First-principles data

We ran HSE06 on As2 Hg1 O7 Sr1 in #2 and found that its electronic contribution to the dielectric constant is 3.31, its refractive index (RI) is 1.82, its birefringence Δn is 0.074, its sub-gap reflectivity R is 0.085 and its electronic part of the polarisability (αel) is 16.1 Å³ per formula unit.
We ran HSE06 on K2 Ni3 S4 in #70 and found that its electronic contribution to the dielectric constant is 5.17, its refractive index (RI) is 2.27, its birefringence Δn is 0.410, its sub-gap reflectivity R is 0.151 and its electronic part of the polarisability (αel) is 26.1 Å³ per formula unit.
When O3 Sc1 Y1 in #62 is calculated with HSE06, the electronic contribution to the dielectric constant is 4.07, the refractive index (RI) is 2.02, the birefringence Δn is 0.046, the sub-gap reflectivity R is 0.114 and the electronic part of the polarisability (αel) is 7.40 Å³ per formula unit.
When Ba2TiSi2O8 (P4bm) is measured, the refractive index is 1.775 (fresnoite) and the size of the birefringence is 0.01 (fresnoite, single crystal, at 589 nm, synthetic). When fresnoite (Ba2TiSi2O8) is calculated with r2SCAN, the electronic contribution to the dielectric constant is 3.16, the ionic dielectric constant is 10.4, the refractive index (RI) is 1.78, the birefringence Δn is 0.030, the sub-gap reflectivity R is 0.078 and the electronic part of the polarisability (αel) is 19.1 Å³ per formula unit.
When Mg1 O8 Ti3 Zn2 in #12 is calculated with HSE06, the electronic contribution to the dielectric constant is 5.28, the refractive index (RI) is 2.30, the birefringence Δn is 0.588, the sub-gap reflectivity R is 0.155 and the electronic part of the polarisability (αel) is 21.4 Å³ per formula unit.
When O4 Sc1 Ta1 in #119 is calculated with r2SCAN, the electronic contribution to the dielectric constant is 4.36, the lowest zone-center optical phonon frequency is 104 cm-1, the max. Gamma-point phonon frequency (incl. LO/TO splitting) is 828 cm-1 and the mean polar phonon frequency is 131 cm-1.
We ran HSE06 on Ge1 O28 S8 Sr2 in #14 and found that its electronic contribution to the dielectric constant is 2.29, its refractive index (RI) is 1.51, its birefringence Δn is 0.018, its sub-gap reflectivity R is 0.042 and its electronic part of the polarisability (αel) is 40.4 Å³ per formula unit.
We ran HSE06 on Cs1 Nb1 O8 P2 in #12 and found that its electronic contribution to the dielectric constant is 2.82, its refractive index (RI) is 1.68, its birefringence Δn is 0.105, its sub-gap reflectivity R is 0.064 and its electronic part of the polarisability (αel) is 18.3 Å³ per formula unit.